{"compound": "amorphous Fe82B12Ta6", "method": "r²SCAN", "remark": "a learned potential made the glass", "phonon heat capacity Cv(500 K) in the harmonic approximation [kJ/(kg K)]": 0.410, "phonon heat capacity Cv(600 K) in the harmonic approximation [kJ/(kg K)]": 0.416}
{"compound": "tetragonal lanthanum cobalt indium germanide La7Co4InGe12", "space_group": "P4/m, tetragonal", "method": "r²SCAN", "average La Bader charge [e]": 1.41, "average Co Bader charge [e]": -0.33, "average In Bader charge [e]": -0.47, "average Ge Bader charge [e]": -0.67}
{"compound": "Sc5Ga2Sn2", "space_group": "Cmce", "method": "r²SCAN", "calculated band gap [eV]": 0.00}
{"compound": "ZrRu2In", "space_group": "Cmmm", "method": "r²SCAN+SOC", "calculated band gap [eV]": 0.00}
{"compound": "monoclinic Hf2GeSiO8", "space_group": "C2/m, monoclinic", "method": "GGA-PBEsol", "calculated band gap [eV]": 1.57}
{"compound": "KNpH2Br8", "space_group": "P-1", "method": "r²SCAN+rVV10", "main component Vzz of the EFG tensor at K [×10²¹ V/m²]": -1.15, "EFG asymmetry (K)": 0.56, "abs(CQ) for K [MHz]": 1.68, "maximum potassium nuclear quadrupole resonance (NQR) frequency [MHz]": 0.883, "main component Vzz of the EFG tensor at H [×10²¹ V/m²]": 1.66, "EFG asymmetry (H)": 0.01}
{"compound": "monoclinic MnN2Br2", "space_group": "C2/m, monoclinic", "method": "r²SCAN+rVV10", "distance to the convex hull [meV atom⁻¹]": 7, "cohesive energy of the solid [eV per atom]": 3.95, "crystallographic density Dx [g/cm^3]": 3.33}
{"compound": "monoclinic TeSO4", "space_group": "Cc, monoclinic", "method": "r²SCAN", "energy of the nonpolar reference structure relative to the polar phase [meV atom⁻¹]": 448}
{"compound": "Ti2Pd3Au4", "space_group": "C2/m", "method": "r²SCAN", "average Ti Bader charge [e]": 1.61, "average Pd Bader charge [e]": -0.35, "average Au Bader charge [e]": -0.54}
{"compound": "C9H4S4", "space_group": "C2/c", "method": "r²SCAN+rVV10", "electron effective mass along the b axis [m0]": 2.4, "effective electron mass in the c direction [m0]": 7.0}
{"compound": "cubic yttrium manganese oxide YMn7O12", "space_group": "Im-3, cubic", "method": "r²SCAN+U", "free-carrier plasma energy without interband screening [eV]": 2.52, "lowest-energy plasmon [eV]": 1.84, "width of the transparency window above the plasmon [eV]": 0.00, "total solar absorptance of an opaque surface [%]": 67, "light transmittance τv of a 10 nm layer [%]": 84, "mean imaginary dielectric constant ε₂ due to interband transitions at wavelengths of 800 to 2500 nm": 9.9}
{"compound": "TaWV2C4", "space_group": "C2/m", "method": "PBEsol+DMFT", "long-time d-shell moment in the paramagnet (maximum over sites) [Bohr magnetons]": 0.133, "maximum short-time (τ = 0) d-shell moment [Bohr magnetons]": 1.752, "quasiparticle mass enhancement": 1.138}
{"compound": "beta-NiS", "method": "r²SCAN", "formation enthalpy [eV per atom]": -0.45, "measured": "formation enthalpy = -82 kJ/mol (millerite, 298.15 K)"}
{"compound": "orthorhombic magnesium indium antimonide MgInSb", "space_group": "Pnma, orthorhombic", "method": "r²SCAN+rVV10", "distance to the convex hull [meV atom⁻¹]": 65, "cohesive energy of the solid [eV per atom]": 2.67, "crystallographic density Dx [g/cm^3]": 5.20, "formation enthalpy with spin-orbit coupling [eV per atom]": -0.252}
{"compound": "orthorhombic Fe-Ni-Ir compound FeNi2Ir", "space_group": "Pmmn, orthorhombic", "method": "r²SCAN", "intensity reflection coefficient at 450 nm [%]": 67, "intensity reflection coefficient at 550 nm [%]": 66, "intensity reflection coefficient at 633 nm [%]": 63, "intensity reflection coefficient at 650 nm [%]": 63}
{"compound": "tetragonal silver gallium aluminum selenide Ag3Ga2AlSe6", "space_group": "I-4, tetragonal", "method": "r²SCAN shifted to the HSE06 gap", "calculated absorption onset energy minus bandgap [eV]": 0.16, "direct-transition absorption onset at α = 10 × 10⁴ cm⁻¹ [eV]": 2.96, "direct optical absorption coefficient α at λ = 589 nm [per μm]": 3.4, "ideal solar conversion efficiency of a 0.5 micron thick PV cell without phonon-assisted absorption [%]": 24.6}
{"compound": "monoclinic bismuth indium sulfide BiIn3S4", "space_group": "Cc, monoclinic", "system": "In-on-Bi antisite, in the growth regime where the defect forms most readily", "method": "r²SCAN+rVV10 with HSE06 band edges", "ΔEf(q = +2) with the Fermi energy at the VBM [eV]": -1.87, "ΔEf(q = +1) with the Fermi energy at the VBM [eV]": -0.71, "ΔEf(q = 0) with the Fermi energy at the VBM [eV]": 0.48}
{"compound": "cubic YbPo", "space_group": "Fm-3m, cubic", "method": "HSE", "calculated smallest direct gap [eV]": 1.62}
{"compound": "CuTeSeCl", "space_group": "P21/c", "system": "sheet, 2 layers", "method": "rVV10", "energy of cleavage [J m-2]": 0.42}
{"compound": "orthorhombic LiSc(CN2)2 (001) surface", "space_group": "Pbcn, orthorhombic", "method": "r²SCAN+rVV10", "γ_surf [J m-2]": 0.74}
{"compound": "HgI2 (001) (P4_2/nmc)/CaSc2O4 (001) (Pnma)", "method": "r²SCAN+rVV10 with HSE06 band edges", "ΔEv (HgI2 relative to CaSc2O4) [eV]": 0.584, "ΔEc (HgI2 relative to CaSc2O4) [eV]": -2.84}
{"compound": "Zn4P6ON12", "space_group": "I-43m", "system": "interstitial H, in the growth that favours it most", "method": "r²SCAN with HSE06 band edges", "formation energy with the Fermi level at midgap [eV]": 1.26}
{"compound": "tetragonal Y-Ru-Pt compound Y4Ru3Pt", "space_group": "P4/mmm, tetragonal", "method": "r²SCAN", "400–700 nm absorption cross section per volume of a sphere in water in the small-particle limit [μm²/μm³]": 21, "700–1350 nm absorption cross section per volume of a sphere in water in the small-particle limit [μm²/μm³]": 6.8}
{"compound": "monoclinic RbGeSbTe3", "space_group": "P2_1/m, monoclinic", "method": "HSE", "calculated band gap [eV]": 1.01}